formula; space group; functional; remark; result
Sr2RhO5; P21/c; r²SCAN; -; "maximum local moment m_max 1.16 μB; magnetisation μ_0M 0.00 T; energetic preference for ferromagnetism over the lowest-lying alternative ordering -6 meV per magnetic atom"
Mo3TcO11; Cm; r2SCAN+U; -; "maximum local moment m_max 1.32 μB; magnetisation μ_0M 0.00 T; energetic preference for ferromagnetism over the lowest-lying alternative ordering -169 meV per magnetic atom"
Sc5C2; R-3m; r²SCAN; the magnetic order is undecided; "maximum local moment m_max 0.49 μB; magnetisation μ_0M 0.00 T; absolute spin polarisation at the Fermi level 0.00 %; energetic preference for ferromagnetism over the lowest-lying alternative ordering 0.0 meV per magnetic atom"
Bi4Nb10TcTeO36; P1; r²SCAN; the magnetic order is undecided; "maximum local moment m_max 1.62 μB; magnetisation μ_0M 0.05 T; energetic preference for ferromagnetism over the lowest-lying alternative ordering 0.0 meV per magnetic atom"